Computed values

Q: What does r²SCAN give for orthorhombic Al2 Ca1 Zn1 (Cmcm, no. 63)?
A: The L* is 82, the color coordinate a* is 1, the b* coordinate in CIELAB colour space is -1 and the C* is 2.

Q: What does r²SCAN give for orthorhombic Co2 La7 Sn3 (Cmmm, no. 65)?
A: The L* is 77, the color coordinate a* is 1, the b* coordinate in CIELAB colour space is 2 and the C* is 2.

Task: estimate the r²SCAN result for TlBa2CuO5 (P4/mmm).
Answer: L* 43, color coordinate a* 12 and C* 13

Task: estimate the r²SCAN result for monoclinic Cu2 Rh1 Y2 (C2/m, no. 12).
Answer: L* 78, color coordinate a* 1, b* coordinate in CIELAB colour space 1 and C* 1

Q: What does r²SCAN give for tetragonal Ag1 In2 Sn1 (P4/mmm, no. 123)?
A: The L* is 95, the color coordinate a* is 1, the b* coordinate in CIELAB colour space is 1 and the C* is 1.

Task: estimate the r²SCAN result for CaRhPd (Imma).
Answer: L* 83, color coordinate a* 3, b* coordinate in CIELAB colour space 4 and C* 5

Q: What does r2SCAN+U give for trigonal Ba2 Ni1 O6 Os1 (P-3m1, no. 164)?
A: The L* is 54, the color coordinate a* is 0.00, the b* coordinate in CIELAB colour space is -7 and the C* is 7.

Task: estimate the r²SCAN result for orthorhombic Cu6 Ga1 Sn1 (Pmm2, no. 25).
Answer: L* 71, color coordinate a* 23, b* coordinate in CIELAB colour space -11 and C* 26

Task: estimate the r²SCAN result for monoclinic Al1 Ce3 (P2<sub>1</sub>/m, no. 11).
Answer: L* 83, color coordinate a* 0.00, b* coordinate in CIELAB colour space 1 and C* 1

Q: What does r²SCAN give for tetragonal Hf1 In2 Sc1 (P4/mmm, no. 123)?
A: The L* is 74, the color coordinate a* is 1, the b* coordinate in CIELAB colour space is -1 and the C* is 1.

Task: estimate the r²SCAN result for hexagonal Ga5 In1 Sr5 (P-6m2, no. 187).
Answer: L* 79, color coordinate a* -2, b* coordinate in CIELAB colour space 3 and C* 3

Task: estimate the r²SCAN result for rhombohedral Au1 Cu1 Mg4 Rh2 (R-3m, no. 166).
Answer: L* 79, color coordinate a* 8, b* coordinate in CIELAB colour space 2 and C* 8